SnSe in P63mc by LDA -> lowest zone-center optical phonon frequency (negative if imaginary) 22.53 cm-1